DFT results

| compound | symmetry | case | theory | remark | result |
|---|---|---|---|---|---|
| NbCe6O12 | R-3, #148 | - | Boltzmann equation in r²SCAN | - | share of the lattice thermal conductivity that is tunnelling between modes at 300 K by the Boltzmann equation in r2SCAN 8.50 %; mean width of the phonons, as a share of their frequency, in r2SCAN at 300 K 2.3 % |
| Bi4Ge3O12(100) [I-43d]/AlGa3N4(010) [Cm] [wurtzite (11-20)] | - | - | r²SCAN+rVV10 | - | work of separation 1.51 J/m²; shortest distance across 1.79 Å |
| Li2BaZrF8 | I-4 | - | r2SCAN | - | electron mass (in the ab plane) 25 m_e |
| Pt2SnSe6 | C2/m, #12 | - | rSCAN | doubtful: it includes the strain energy of another functional's geometry | formation energy -0.45 eV per atom |
| SnAlPd4Ba2 | P-3m1, #164 | 119Sn Mössbauer spectroscopy | r2SCAN | - | isomer shift against CaSnO3 or SnO2 (Sn) 1.65 mm/s; quadrupole splitting (Sn) -1.29 mm/s; field gradient Vzz (Sn) 15.5 ×10²¹ V/m²; field gradient's asymmetry (Sn) 0.00 |
| Mg3Si4O12H2 | P-1, #2 | at 300 K | r²SCAN+rVV10 | - | median speed (heat carriers along the worst direction) 2.6 km/s |
| ThTe3 | Cmcm, #63 | - | r²SCAN+rVV10 shifted to the HSE06 gap | - | refractive index at long wavelengths 3.15; electronic permittivity 9.90; refractive index at 589 nm 3.47; birefringence at long wavelengths 0.935; birefringence at 589 nm 0.757; onset of direct absorption at 1 per μm 1.47 eV |
| NbYON2 | P1, #1 | - | r²SCAN shifted to the HSE06 gap | - | computed onset above band gap 0.47 eV; onset of direct absorption at 10 per μm 3.07 eV; direct absorption at 589 nm 0.00 per μm; efficiency of an ideal solar cell 0.5 μm thick by direct absorption 6.4 % |
| CrLiSi2O6 pyroxene | P21/c, #14 | - | r²SCAN+U | - | elastic constant (C44) 93.0 GPa; elastic constant (C55) 87.2 GPa; elastic constant (C66) 91.6 GPa; elastic constant (C15) -4.3 GPa; elastic constant (C25) 9.2 GPa; elastic constant (C35) -24.0 GPa |
| Zn2GaO2N | P3m1 | (11-20) surface | r2SCAN | - | surface ionization energy 5.69 eV |
| InCs4Br6 | P4/mnc, #128 | - | r²SCAN+rVV10 | - | electrons per atom (filled shells, Cs 5p) 6.0; band centre from the valence band top (filled shells, Cs 5p) -8.78 eV; electrons per atom (filled shells, In 5s) 1.4; band centre from the valence band top (filled shells, In 5s) -4.39 eV; electrons per atom (filled shells, In 5p) 1.3; electrons per atom (filled shells, Br 4p) 5.6 |
| MoAg4 | I4/m | - | LDA | doubtful: it includes the strain energy of another functional's geometry | formation energy 0.58 eV per atom |
| ordered Mg0.4Zn0.6Se0.8Te0.2 | R3m, #160 | -1.2% uniaxial strain along [1-100] | SevenNet-l3i5 (machine-learned potential) | - | lowest optical phonon at the zone centre (negative if imaginary) 28.22 cm⁻¹ |
| MgSn(AsO4)2 | C2/m | at 600 K | r2SCAN | - | lattice thermal conductivity within one 100 nm grain (a) 3.0 W/(m K); lattice thermal conductivity within one 100 nm grain (b) 4.6 W/(m K); lattice thermal conductivity within one 100 nm grain (c) 2.7 W/(m K) |
| Ta2ThO7 | C2/m, #12 | - | r2SCAN | - | isochoric specific heat at 298 K 0.267 J/(g K) |
| Al4Ta7ZrC4 | Cm, #8 | - | PBEsol | - | volume 14.4 Å³ per atom |
| Pt2MnHf | P4/mmm, #123 | - | r2SCAN | - | field gradient's asymmetry (Hf) 0.00; field gradient Vzz (Mn) 1.25 ×10²¹ V/m²; field gradient's asymmetry (Mn) 0.00 |
| Np3CdRb2S8 | Cm, #8 | - | r²SCAN+rVV10 | - | field gradient Vzz (Cd) 8.05 ×10²¹ V/m²; field gradient's asymmetry (Cd) 0.80 |
| Pu6UO12 | R-3, #148 | - | r2SCAN | - | net magnetic moment 1.58 μB per atom |
| SrLa2Ir | R-3m | - | r2SCAN | - | plasma frequency 2.83 eV; rms Fermi velocity 4.00 ×10⁵ m/s; resistivity times mean free path 26.6 ×10⁻¹⁶ Ω m²; lowest plasma frequency 2.74 eV; highest plasma frequency 2.99 eV; resistivity times mean free path along best axis 23.5 ×10⁻¹⁶ Ω m² |
| GaNi2As | P21/c, #14 | - | r2SCAN | - | volume 13.4 Å³ per atom |
| amorphous Si88H12 at 2.099 g/cm³ | - | - | r²SCAN+rVV10 | a learned potential made the glass; this method failed its lab check; its conductivities tend to be low | Allen-Feldman thermal conductivity (100 K) 0.396 W/(m K); Allen-Feldman thermal conductivity (150 K) 0.514 W/(m K); Allen-Feldman thermal conductivity (200 K) 0.581 W/(m K); Allen-Feldman thermal conductivity (250 K) 0.620 W/(m K); Allen-Feldman thermal conductivity (400 K) 0.672 W/(m K); Allen-Feldman thermal conductivity (500 K) 0.686 W/(m K) |
| SnNi2Tm2 | P4/mbm, #127 | - | r2SCAN | - | plasma energy (a) 3.4 eV; plasma energy (c) 5.7 eV |
| InBiO3 | Pnma, #62 | O 1s core level | HSE06 | - | binding energy from the valence band top 527.04 eV |
| NbCu3Se2S2 | Cmm2, #35 | S vacancy | r²SCAN with HSE06 band edges | - | unpaired electrons (charge +1) 1; unpaired electrons (charge 0) 0.00; unpaired electrons (charge -1) 1 |
| Pb2HfTiO6 | R3 | on the lattice of Pb2HfZrO6 | r2SCAN | - | mean distance to the nearest neighbour 2.066 Å; mean distance from the Ti site to its 6 nearest neighbours 1.998 Å |
| PdRb2Br3Cl | Amm2, #38 | - | r²SCAN+rVV10 shifted to the HSE06 gap | - | refractive index at 589 nm (along a) 1.64; refractive index at 589 nm (along b) 1.95; refractive index at 589 nm (along c) 1.90 |
| antiperovskite AlY3C | - | p-type transport | HSE06+SOC | - | Seebeck coefficient at 600 K (doping 1e+18 per cm³) -30 μV/K; Seebeck coefficient at 600 K (doping 1e+19 per cm³) -28 μV/K; Seebeck coefficient at 600 K (doping 1e+20 per cm³) -7 μV/K; Seebeck coefficient at 600 K (doping 1e+21 per cm³) 73 μV/K |
| PbTe(100) [Fm-3m]/GeTe(100) [Fm-3m] | - | - | r²SCAN+rVV10 | - | work of separation 0.43 J/m²; shortest distance across 2.99 Å |
| Mn2NiSe4 | C2/m, #12 | - | r2SCAN | - | quadrupole coupling size (Mn) 2.05 MHz; highest NQR line (Mn) 0.580 MHz |
| YPd2Ge2 | I4/mmm | dilute Ti solute | r2SCAN | it replaces Pd; with a chemical potential of -0.97 eV for the replaced atom | heat of solution from its element -0.72 eV |
| Mn2Cd3Te5 | I-4m2, #119 | - | r²SCAN+rVV10 | - | mean Bader charge (Cd) 0.61 e; mean Bader charge (Mn) 0.97 e; mean Bader charge (Te) -0.75 e |